Crystal & Symmetry & Theory & Result \\
\hline
monoclinic HfZn2O4 & C2/m & DFT-r2SCAN & B/G 2.28; longitudinal acoustic velocity 5.02 km s⁻¹; transverse speed of sound 2.64 km s⁻¹; average elastic wave velocity v_m 2.96 km s⁻¹; θ_D 377 K; κ_ph,min 1.1 W/mK \\
delafossite CuYO2 & R-3m & DFT-r2SCAN & CBM shift per unit temperature at 300 K excluding lattice expansion -0.38 meV/K; conduction band edge shift due to zero-point motion in a fixed cell -125 meV; CB edge energy shift ΔE_c at 300 K excluding lattice expansion -200 meV \\